First-principles data

When iron incorporated on the germanium sublattice (Fe_Ge) in dinickel germanide (Ni2Ge) in #194 (sublattice concentration 1/12) is calculated with PET-OMat-S (machine-learned potential), the substitutional energy is 1.1 eV. When Hf5WCo4 in #123 is calculated with HSE06, the average DOS within approximately ±0.2 eV of the Fermi level is 0.443 states/eV per atom, the spin polarization near the Fermi level is 31.90 % and the highest spin magnetic moment among all atomic sites is 1.684 μB. We ran r²SCAN+rVV10 on amorphous As46Te54 (remark: a learned potential made the glass; this method failed its lab check; its conductivities tend to be low) and found that its thermal conductivity at 100 K from Allen-Feldman theory is 0.123 W/mK, its thermal conductivity at 150 K from Allen-Feldman theory is 0.128 W/mK, its thermal conductivity at 200 K from Allen-Feldman theory is 0.130 W/mK, its thermal conductivity at 250 K from Allen-Feldman theory is 0.131 W/mK, its thermal conductivity at 400 K from Allen-Feldman theory is 0.132 W/mK and its thermal conductivity at 500 K from Allen-Feldman theory is 0.132 W/mK. We ran r²SCAN with HSE06 band edges on a vacancy on the molybdenum sublattice (V_Mo) in Bi3InMo2O12 in #15 (under the most favorable growth conditions for the defect) (remark: further charges may be stable) and found that its defect formation energy with EF halfway between the VBM and CBM is 4.86 eV. We ran r²SCAN+rVV10 on Na3PrTb2Te6 in #12 and found that its heat of formation is -1.6 eV atom⁻¹. We ran r2SCAN on Hf2NiAl3 in #166 and found that its net magnetization is 0.0 μB/atom. When Fe2AuAl3 in P4/mmm is calculated with r2SCAN, the ε″ (interband, 3 eV) is 14 and the ε″ (interband, 5 eV) is 11. When BaPd4P2 in Cmmm is calculated with r2SCAN, the resistivity–mean free path product along the worst axis is 22.6 ×10⁻¹⁶ Ω m². When Sc3HfCo8 in #160 is calculated with r2SCAN, the heat of formation is -0.3 eV atom⁻¹. When Pb on Bi's site in BaBiBS4 in C2/m (in the growth that favours it most) is calculated with r²SCAN with HSE06 band edges, the defect formation energy ΔHD,q (q = +1, EF = EV) is -0.50 eV and the defect formation energy ΔHD,q (q = -1, EF = EV) is 1.30 eV. When vanadium nitride (VN) in #189 is calculated with HSE06, the lowest zone-center optical phonon frequency (negative if imaginary) is 252.4 cm^-1. We ran HSE06 + SOC on holes in hafnium disulfide (HfS2) in #227 and found that its maximum PF/τ at room temperature is 8.2 ×10¹⁰ W/(m K² s), its maximum PF/τ at 600 K is 29 ×10¹⁰ W/(m K² s) and its maximum PF/τ at 900 K is 51 ×10¹⁰ W/(m K² s). We ran evGW0@r²SCAN on β-Ge3N4 in P63/m and found that its computed direct gap Eg,dir is 4.267 eV. Experimentally, PbZr0.5Ti0.5O3 (alloy) has a spontaneous polarisation of 35.7 μC/cm² (MOD film on platinum, annealed at 700 C). When ordered PbZr0.5Ti0.5O3 in #8 is calculated with r2SCAN, the spontaneous polarization is 85.4 μC cm⁻², the upper bound on the polarization switching barrier is 45.9 meV/atom, the polar double-well depth (upper bound) is 45.9 meV/atom, the upper limit of the intrinsic coercive field is 10.7 MV/cm and the total-energy difference E(nonpolar reference) − E(polar) is 45.9 meV/atom. When Si(001) contacted by HfSi, with interfacial Ca is calculated with r2SCAN, the γ_int is 1.46 J m-2. We ran r2SCAN on LaMgInGe2 in #156 and found that its main component Vzz of the EFG tensor at La is 1.78 ×10²¹ V/m², its La quadrupolar asymmetry parameter ηQ is 0.00, its size of the La NMR quadrupolar coupling CQ is 8.89 MHz, its frequency of the uppermost La NQR line is 1.90 MHz, its main component Vzz of the EFG tensor at Mg is 0.61 ×10²¹ V/m² and its Mg quadrupolar asymmetry parameter ηQ is 0.00.